Computed values

Crystal	Space group	Case	Functional	PBEsol frequency of the lowest zone-center optical mode (imaginary given as negative) [cm-1]	PBEsol wavenumber of the highest mode at q = 0 with no LO-TO correction [cm-1]	PBEsol frequency of the softest cell-doubling mode (negative values denote imaginary modes) [cm-1]	GGA-PBEsol frequency of the leading phonon instability (negative, 0 if absent) [cm-1]	Highest phonon frequency calculated with PBEsol [cm-1]
KAg2NbSe4	Ama2	element: Ag	PBEsol, harmonic	-24	313	-26	-26	317